{"compound": "Sr3Bi2S4Te2", "space_group": "R-3m", "system": "K substituting for Sr (site 2 of 2), 1 in 9", "method": "r2SCAN+D4", "remark": "doubtful: the moment doesn't fit the electron count, so bands are partly filled on this k-mesh", "net spin magnetisation per cell [Bohr magnetons]": 0.514, "highest spin magnetic moment among all atomic sites [Bohr magnetons]": 0.139}
{"compound": "GaSnMoO6", "space_group": "P42nm", "method": "r2SCAN+U and HSE06", "remark": "signs depend on the cell's orientation", "d15 [pC/N]": -2.3, "d31 [pC/N]": -0.1, "d33 [pC/N]": -0.3}
{"compound": "LaxSc1−xVO4 (x = 0.125)", "space_group": "I4_1/amd", "system": "random-alloy phase", "method": "r2SCAN", "atomic volume [A^3/atom]": 12.2}
{"compound": "orthorhombic Pd5AuIn6", "space_group": "Cmmm", "method": "r2SCAN", "NN Pd–In separation [angstrom]": 2.78, "NN Au–In separation [angstrom]": 2.85}
{"compound": "triclinic LuMoO4Br(001) surface", "space_group": "P-1", "system": "O-terminated, with Br and Mo beneath", "method": "r2SCAN", "position of filled surface states above the valence band edge [eV]": 0.20, "mean in-plane tensile surface stress [N/m]": 0.9}
{"compound": "trigonal NaAgIrCl6", "space_group": "P-31c", "method": "HSE06", "calculated band-gap energy [eV]": 0.83}
{"compound": "β-Li3TaO4", "space_group": "C2/c", "system": "electrons", "method": "HSE06 + SOC", "thermopower at 600 K for a doping level of 1e+18 cm⁻³ [uV/K]": -747, "thermopower at 600 K for a doping level of 1e+19 cm⁻³ [uV/K]": -549, "thermopower at 600 K for a doping level of 1e+20 cm⁻³ [uV/K]": -354, "thermopower at 600 K for a doping level of 1e+21 cm⁻³ [uV/K]": -175}
{"compound": "orthorhombic ScNiGe3", "space_group": "Cmmm", "method": "r2SCAN", "Sc 3d PDOS per atom integrated over occupied states": 1.9, "barycentre of the filled part of the Sc 3d band referenced to the Fermi energy [eV]": -2.16, "Ni 3d PDOS per atom integrated over occupied states": 8.9, "barycentre of the filled part of the Ni 3d band referenced to the Fermi energy [eV]": -2.84, "Ge 4s PDOS per atom integrated over occupied states": 1.4, "barycentre of the filled part of the Ge 4s band referenced to the Fermi energy [eV]": -9.38}
{"compound": "triclinic C10H18Br2N4S2Sn", "space_group": "P-1", "method": "HSE06+D3(BJ)", "remark": "doubtful: the cell's symmetry or starting geometry may have kept it from a lower structure", "calculated Eg (direct) [eV]": 4.554}
{"compound": "triclinic NbVAu", "space_group": "P-1", "method": "r2SCAN", "distance between nearest vanadium atoms [angstrom]": 2.61, "NN Nb–V separation [angstrom]": 2.72, "distance between nearest gold atoms [angstrom]": 2.73}
{"compound": "Sc3ZrO", "space_group": "P4/mmm", "method": "r2SCAN", "magnetic moment [μ_B/atom]": 0.00}
{"compound": "triclinic Co2InAlO6", "space_group": "P-1", "method": "r2SCAN+U", "formation energy per atom [eV/atom]": -1.80}